crystal & space group & functional & remark & result \\
\hline
LaPtSn & I41md & r2SCAN & - & total magnetic moment 0.00 μB per formula unit \\
Ni2ZnO4 & I41/a & HSE06 & - & total magnetic moment per formula unit 2.00 μB \\
phenacite (beryllium silicate) & - & r2SCAN & - & magnetic moment per formula unit 0.00 μB \\
rhombohedral CoCu & R-3m & LDA & other calculations of this phase find no net moment & total magnetic moment per formula unit 1.55 μB \\